{"compound": "BaSr₂F₆", "space_group": "I4/mmm, tetragonal", "system": "Li_Sr", "method": "r2SCAN with HSE06 band edges", "remark": "further charges may be stable", "PL FWHM (300 K, electron capture, initial charge 0) [eV]": 1.01}